Compound, Space group, Theory, Result
C7H14Ag2N4S2, "P-1, #2", r2SCAN+rVV10 shifted to the HSE06 gap, static index of refraction (electronic only) 1.81; high-frequency dielectric constant 3.29; real refractive index (589 nm) 1.85; zero-frequency electronic birefringence Δn(0) 0.281; birefringence at a wavelength of 589 nm 0.315; V-number 29
Rb2Pd3Se4, Fmmm, r2SCAN+rVV10 shifted to the HSE06 gap, static index of refraction (electronic only) 2.74; high-frequency dielectric constant 7.52; real refractive index (589 nm) 3.44; zero-frequency electronic birefringence Δn(0) 0.172; birefringence at a wavelength of 589 nm 0.817; photon energy hν at the 1 per micron onset of direct absorption 1.82 eV
CsBiMnCl6, P312, r2SCAN+U+rVV10 shifted to the HSE06 gap, static index of refraction (electronic only) 1.78; high-frequency dielectric constant 3.15; real refractive index (589 nm) 1.82; zero-frequency electronic birefringence Δn(0) 0.032; birefringence at a wavelength of 589 nm 0.038; V-number 25
SrAl2(P2O7)2, "P-1, #2", r2SCAN shifted to the HSE06 gap, static index of refraction (electronic only) 1.62; high-frequency dielectric constant 2.61; real refractive index (589 nm) 1.63; zero-frequency electronic birefringence Δn(0) 0.015; birefringence at a wavelength of 589 nm 0.015; V-number 90
lead hafnium sulfide Pb2HfS4, "Pbam, #55", r2SCAN+rVV10 shifted to the HSE06 gap, static index of refraction (electronic only) 3.04; high-frequency dielectric constant 9.24; real refractive index (589 nm) 3.55; zero-frequency electronic birefringence Δn(0) 0.258; birefringence at a wavelength of 589 nm 0.552; photon energy hν at the 1 per micron onset of direct absorption 1.98 eV
TlHgRuCl6, C2, r2SCAN+rVV10 shifted to the HSE06 gap, static index of refraction (electronic only) 2.20; high-frequency dielectric constant 4.86; real refractive index (589 nm) 1.92; zero-frequency electronic birefringence Δn(0) 0.221; birefringence at a wavelength of 589 nm 0.274; photon energy hν at the 1 per micron onset of direct absorption 1.64 eV
Bi5Al3Cl12, R-3c, r2SCAN+rVV10 shifted to the HSE06 gap, static index of refraction (electronic only) 2.28; high-frequency dielectric constant 5.20; real refractive index (589 nm) 2.57; zero-frequency electronic birefringence Δn(0) 0.234; birefringence at a wavelength of 589 nm 0.371; photon energy hν at the 1 per micron onset of direct absorption 2.47 eV
cesium plutonium oxide Cs2PuO4, "I4/mmm, #139", r2SCAN shifted to the HSE06 gap, static index of refraction (electronic only) 1.96; high-frequency dielectric constant 3.83; real refractive index (589 nm) 2.02; zero-frequency electronic birefringence Δn(0) 0.001; birefringence at a wavelength of 589 nm 0.038; photon energy hν at the 1 per micron onset of direct absorption 3.60 eV
calcium indium bromide Ca3In2Br8, "C2/m, #12", r2SCAN+rVV10 shifted to the HSE06 gap, static index of refraction (electronic only) 1.88; high-frequency dielectric constant 3.54; real refractive index (589 nm) 1.95; zero-frequency electronic birefringence Δn(0) 0.034; birefringence at a wavelength of 589 nm 0.041; V-number 18
nickel scandium aluminum oxide NiScAlO4, "Imma, #74", r2SCAN+U shifted to the HSE06 gap, static index of refraction (electronic only) 1.90; high-frequency dielectric constant 3.62; real refractive index (589 nm) 1.93; zero-frequency electronic birefringence Δn(0) 0.026; birefringence at a wavelength of 589 nm 0.028; V-number 43
gold indium zirconium telluride AuInZrTe3, "P21/m, #11", r2SCAN shifted to the HSE06 gap with spin–orbit coupling, static index of refraction (electronic only) 4.56; high-frequency dielectric constant 20.8; real refractive index (589 nm) 4.00; zero-frequency electronic birefringence Δn(0) 0.860; birefringence at a wavelength of 589 nm 0.459; photon energy hν at the 1 per micron onset of direct absorption 0.39 eV
potassium thallium cadmium chloride K2TlCdCl5, "Immm, #71", r2SCAN+rVV10 shifted to the HSE06 gap, static index of refraction (electronic only) 1.73; high-frequency dielectric constant 2.99; real refractive index (589 nm) 1.76; zero-frequency electronic birefringence Δn(0) 0.027; birefringence at a wavelength of 589 nm 0.031; V-number 33
rubidium thallium magnesium bromide RbTlMgBr6, "P312, #149", r2SCAN+rVV10 shifted to the HSE06 gap, static index of refraction (electronic only) 1.89; high-frequency dielectric constant 3.58; real refractive index (589 nm) 2.00; zero-frequency electronic birefringence Δn(0) 0.064; birefringence at a wavelength of 589 nm 0.110; photon energy hν at the 1 per micron onset of direct absorption 2.75 eV
NiAlW2O8, P1, r2SCAN+U shifted to the HSE06 gap, static index of refraction (electronic only) 2.41; high-frequency dielectric constant 5.79; real refractive index (589 nm) 2.36; zero-frequency electronic birefringence Δn(0) 0.111; birefringence at a wavelength of 589 nm 0.245; photon energy hν at the 1 per micron onset of direct absorption 1.35 eV
potassium scandium plutonium sulfide K3ScPu2S6, "C2/m, #12", r2SCAN+rVV10 shifted to the HSE06 gap, static index of refraction (electronic only) 2.20; high-frequency dielectric constant 4.84; real refractive index (589 nm) 2.33; zero-frequency electronic birefringence Δn(0) 0.224; birefringence at a wavelength of 589 nm 0.329; photon energy hν at the 1 per micron onset of direct absorption 2.52 eV
C8H8BiCl3N4, P-1, r2SCAN+rVV10 shifted to the HSE06 gap, static index of refraction (electronic only) 1.86; high-frequency dielectric constant 3.46; real refractive index (589 nm) 1.91; zero-frequency electronic birefringence Δn(0) 0.209; birefringence at a wavelength of 589 nm 0.230; V-number 23